Simulation summary

Calculations on Ba2IrPdAl4 intermetallic (No. 38) with r²SCAN yield a resistivity times mean free path along worst axis of 30.1 ×10⁻¹⁶ Ω m². Calculations on ordered Hf0.5Ti0.5TaB2 (No. 25) with r²SCAN yield a resistivity times mean free path along worst axis of 29.6 ×10⁻¹⁶ Ω m². Calculations on La2MgCBi (No. 123) with r2SCAN+rVV10 yield a resistivity times mean free path along worst axis of 27.6 ×10⁻¹⁶ Ω m². With r²SCAN, we obtain for the chromium iron silicide CrFeSi2 (No. 4) a resistivity times mean free path along worst axis of 317 ×10⁻¹⁶ Ω m².